Computed values

1. delafossite CuRhO2 (R-3m): the Bethe-Salpeter equation for an X-ray absorption spectrum (on r2SCAN's bands) BSE absorption cross-section at the first O K-edge peak 3.43 Mb